PBEsol+DMFT predicts that monoclinic Co₂Ni₄Pt₃ (C2/m) has a Sommerfeld parameter γ of 248.13 mJ/(mol K²). PBEsol+DMFT gives LaYRuPd (F-43m) a Sommerfeld parameter γ of 6.524 mJ/(mol K²). PBEsol+DMFT gives Co2PtNi (P4/mmm) (-2.4% biaxial strain in the (001) plane) a Sommerfeld parameter γ of 93.64 mJ/(mol K²). PBEsol+DMFT gives orthorhombic RhPdAg₄ (Pmmm) a Sommerfeld parameter γ of 13.008 mJ/(mol K²). PBEsol+DMFT predicts that tetragonal La₂Ni₄InSi₃ (P4̄m2) has a Sommerfeld parameter γ of 18.19 mJ/(mol K²). PBEsol+DMFT predicts that TiIrRhCd (F-43m) has a Sommerfeld parameter γ of 1.452 mJ/(mol K²). PBEsol+DMFT predicts that hexagonal Ta₂VCo₃ (P6₃/mmc) has a Sommerfeld parameter γ of 17.568 mJ/(mol K²). PBEsol+DMFT gives B2 AlRu (Pm3̄m) a Sommerfeld parameter γ of 4.562 mJ/(mol K²). PBEsol+DMFT predicts that orthorhombic MnFe₃PtCo (Pmm2) has a Sommerfeld parameter γ of 73.32 mJ/(mol K²). PBEsol+DMFT gives cubic CoRh₂Se₄ (Fd3̄m) a Sommerfeld parameter γ of 11.333 mJ/(mol K²). PBEsol+DMFT gives V6IrAl (Pm-3) a Sommerfeld parameter γ of 24.368 mJ/(mol K²). PBEsol+DMFT predicts that tetragonal MoWIr₄Ga₂ (P4/mmm) has a Sommerfeld parameter γ of 6.896 mJ/(mol K²).